First-principles data

Compound  Symmetry  System  Functional  Remark  Result  measured
BiRhSe  #198  hole-type charge carriers  r2SCAN + spin-orbit coupling  The undoped crystal's own electrons and holes change the coefficient by 10 μV/K or more up to 10¹⁸ per cm³ at 300 K, up to 10¹⁹ at 600 K and up to 10²⁰ at 900 K, and the second set's often at heavier doping and lower temperature too. Those values hang on the gap, and on giving electrons and holes the same relaxation time. r2SCAN usually makes a gap too narrow. HSE06 gives these bands a gap of 0.54 eV  thermoelectric power at 900 K and a carrier density of 1e+18 cm⁻³ 50 μV K⁻¹; thermoelectric power at 900 K and a carrier density of 1e+19 cm⁻³ 74 μV K⁻¹; thermoelectric power at 900 K and a carrier density of 1e+20 cm⁻³ 200 μV K⁻¹; thermoelectric power at 900 K and a carrier density of 1e+21 cm⁻³ 118 μV K⁻¹  -
SrNbSi₂O₇  #5  -  DFT (r2SCAN)  -  C46 26.7 GPa  -
CaNiCoGe₂  #139  random substitutional alloy  DFT (r2SCAN)  -  volume 16.3 Å3/atom  -
PrBi  #123  -  r2SCAN+rVV10  -  density of states at the Fermi level 0.28 per eV per atom  -
Ti₄VIr₃  #47  -  DFT (r2SCAN)  -  plasma energy 3.23 eV; root-mean-square Fermi velocity 3.34 ×10⁵ m/s; bulk resistivity × electron mean free path 17.1 ×10⁻¹⁶ Ω m²; plasma frequency along the direction where it is lowest 2.44 eV; ħω_p (max) 4.09 eV; electrical resistivity times electron mean free path (ρ·λ) for transport along the best axis 10.4 ×10⁻¹⁶ Ω m²  -
K₂MoF₅  #123  -  DFT (r2SCAN)  not the ground state; doubtful: two programs disagree under PBEsol  lowest zone-centre optic mode frequency (negative when imaginary) -52.41 cm-1  -
TiZn13  C2/m  -  DFT (r2SCAN)  -  volume 15.1 Å3/atom  -
NbWB2  Pmc21  -  DFT (r2SCAN)  -  Re εr at 633 nm wavelength -0.74; ε2 at 633 nm 17  -
CrRuRh2  I4/mmm  -  DFT (r2SCAN)  -  400–700 nm absorption cross section per volume of a sphere in water in the small-particle limit 7.8 μm²/μm³; 700–1350 nm absorption cross section per volume of a sphere in water in the small-particle limit 1.9 μm²/μm³  -
Li₃VF₆  #15  -  TASK  -  computed E_LUMO − E_HOMO 0.978 eV  -
Sc₃GaO  #63  -  DFT (r2SCAN)  -  dν/dP of the highest-wavenumber mode 7.4 cm-1/GPa; Gruneisen parameter of the highest phonon mode 1.96; smallest Gruneisen parameter of phonon modes at 50 cm-1 and above 0.79; bulk modulus 107 GPa  -
FeTaO₄  #12  -  DFT (r2SCAN)  -  Curie-Weiss temperature θCW -481 K  FeTaO4 (P42/mnm): Curie-Weiss temperature -456 K
PtSe₂  #166  at p = 1 GPa  rVV10  -  lowest zone-centre optic mode frequency (negative when imaginary) 158.3 cm-1  -
Tl₃InU₂Se₆  #12  -  r2SCAN+rVV10  -  computed Eg 0.00 eV  -
Y₃CuSe₂  #12  -  DFT (r2SCAN)  -  modulus of rigidity (G) 36.0 GPa; Young's modulus of elasticity 92.8 GPa; Poisson's ratio σ 0.29; calculated density 5.66 g/cm3; hydrostatic bulk modulus 72.9 GPa; AU 1.1  -
BiInTe₂  #160  Inᵢ, growth conditions giving the lowest defect formation energy  r2SCAN+rVV10 with HSE06 band edges  further charges may be stable; The perfect crystal gains by a distortion that a defect or a carrier set off in another calculation, so it is probably unstable at 0 K, and these numbers are for the undistorted form  defect formation energy at mid-gap 0.62 eV  -
Zr₂Pt  #62  -  DFT (r2SCAN)  -  computed Eg (with SOC) 0.00 eV  -
La2IrSi3  Fmmm  -  DFT (r2SCAN)  -  400–700 nm absorption cross section per volume of a sphere in water in the small-particle limit 12 μm²/μm³; 700–1350 nm absorption cross section per volume of a sphere in water in the small-particle limit 5.9 μm²/μm³  -
Ag₂HgSiSe₄  #121  -  hybrid DFT (HSE06)  -  valence-band Nv*K* at the HSE06 level 4.0; hole mass mh along the lowest-mass direction with the HSE06 hybrid functional 0.62 m0; HSE06 hole effective mass along the heaviest direction 5.51 m0; min[E_VB1(k) − E_VB2(k)] for the top two valence bands near the VBM (HSE06) 0.09 eV; assured hole complexity factor calculated with the HSE06 hybrid functional 0.7; assured m*_DOS,h (HSE06) 0.65 m0  -
hexagonal C (0001)/hexagonal Ti₂AlC (0001) interface  -  -  r2SCAN+rVV10  -  ideal work of separation (W_sep) 2.24 J/m^2; shortest nearest-neighbor distance across the interface 2.20 Å; contact potential difference Φ(C) − Φ(Ti₂AlC) -0.63 eV  -
LiYS2  I41/amd  neutral Li interstitial, 32-atom cell  r2SCAN+rVV10  -  computed largest gap near EF 2.364 eV; computed E_LUMO − E_HOMO 0.000 eV  -
Ti₂NbBi  #131  -  r2SCAN+rVV10  -  modulus of rigidity (G) 34 GPa; Young's modulus of elasticity 93 GPa  -
SrIrO₄  #15  -  DFT (r2SCAN)  -  bulk modulus K 74 GPa  -
Ti₅Nb₅P₆  #38  -  DFT (r2SCAN)  -  absorptive part of the interband relative permittivity at 3 eV 17; absorptive part of the interband relative permittivity at 5 eV 11  -
monoclinic HfO2  P21/c  In on Hf's site next to interstitial Li  DFT (r2SCAN)  -  E_bind for (In_{Hf}–Liᵢ)× formed from In_{Hf}′ + Liᵢ• (positive = bound) 0.51 eV  -
Ba2InGaN  P21/m  -  r2SCAN+rVV10  -  abs(CQ) for Ga 59.5 MHz; highest Ga NQR frequency 30.9 MHz; EFG tensor eigenvalue Vzz for N 1.34 ×10²¹ V/m²; EFG asymmetry (N) 0.89; abs(CQ) for N 0.662 MHz; highest N NQR frequency 0.644 MHz  -
SrWON2  Pca21  at 600 K  DFT (r2SCAN)  -  50% thermal conductivity accumulation frequency at 100 nm grain size 89 cm-1; 90% thermal conductivity accumulation frequency at 100 nm grain size 453 cm-1  -
α-quartz SiO₂  #154  (Al_{Si} + F_{O}) complex  DFT (r2SCAN)  -  energy of the lowest-lying structure found with net charge 0 and pair distance 3.53 Å, referenced to the closest pair 1.16 eV; energy of the lowest-lying structure found with net charge 0 and pair distance 3.62 Å, referenced to the closest pair 1.41 eV  -
Sr₂PdSnO₆  #14  -  DFT (r2SCAN)  -  computed minimum direct energy gap 0.95 eV; computed Eg (with SOC) 0.91 eV  -
Sr₃Pd₇Zn₂  #166  -  DFT (r2SCAN)  -  absorptive part of the interband relative permittivity at 3 eV 10; absorptive part of the interband relative permittivity at 5 eV 4.7  -
Zn4InGaO7  P63/mmc  at 300 K  DFT (r2SCAN)  -  50% thermal conductivity accumulation frequency 81 cm-1; 90% thermal conductivity accumulation frequency 166 cm-1  -
In5Ga4Sn  Cm  -  DFT (r2SCAN)  -  plasma energy 7.46 eV; root-mean-square Fermi velocity 11.5 ×10⁵ m/s; bulk resistivity × electron mean free path 10.8 ×10⁻¹⁶ Ω m²; plasma frequency along the direction where it is lowest 6.82 eV; ħω_p (max) 8.18 eV; electrical resistivity times electron mean free path (ρ·λ) for transport along the best axis 9.20 ×10⁻¹⁶ Ω m²  -